Computed values

rock-salt NbC [Fm-3m, cubic] / BEEF-vdW (remark: the same as its TO mode, since it is a metal in this method) / longitudinal optical phonon frequency at the Γ point 514 cm^-1